GGA-PBE predicts that Ba1 O9 Ru3 Sr2 (P4/mmm, No. 123) (remark: another spin order may be lower) has a net magnetic moment of 5.11 μB/formula unit.
r²SCAN predicts that C4 Fe1 Sc3 (Immm, No. 71) has a net magnetic moment of 0.50 μB/formula unit.
GGA-PBE predicts that InVO3 (Pnma) (remark: other calculations of this phase find no net moment) has a net magnetic moment of 1.97 μB/formula unit.
r²SCAN predicts that SmGa3(BO3)4 (R32) (remark: 4f moments left out) has a net magnetic moment of 0.00 μB/formula unit.
r2SCAN+rVV10 gives Pr2Os2I (P63/mmc) (remark: 4f moments left out) a net magnetic moment of 0.00 μB/formula unit.
r2SCAN+U predicts that CaCr2F10 (C2) has a net magnetic moment of 0.00 μB/formula unit.
r²SCAN predicts that YWO4Cl (C2/m) has a net magnetic moment of 0.00 μB/formula unit.
HSE gives Br1 C1 N3 Pr2 (Cmmm, No. 65) (remark: 4f moments left out) a net magnetic moment of 0.00 μB/formula unit.
GGA-PBE gives Ca1 Cl4 Cs2 (I4/mmm, No. 139) a net magnetic moment of 0.00 μB/formula unit.
r²SCAN gives In3 Sc1 Se6 (R3, No. 146) a net magnetic moment of 0.00 μB/formula unit.
AM05 gives Co2 Mn1 Ni4 Ru1 (Pmm2, No. 25) (remark: another spin order may be lower) a net magnetic moment of 6.46 μB/formula unit.
r²SCAN predicts that I1 N1 Sr2 (R3̄m, No. 166) has a net magnetic moment of 0.00 μB/formula unit.
r2SCAN+U gives spinel Co₃O₄ a net magnetic moment of 0.00 μB/formula unit.
r²SCAN predicts that WReBeC2 (R-3m) has a net magnetic moment of 0.00 μB/formula unit.
LDA (VWN) predicts that Ag3 Eu1 Ga1 (I4mm, No. 107) (remark: another spin order may be lower) has a net magnetic moment of 7.06 μB/formula unit.
r2SCAN+rVV10 predicts that S1 Zn1 (P4₂/mnm, No. 136) has a net magnetic moment of 0.00 μB/formula unit.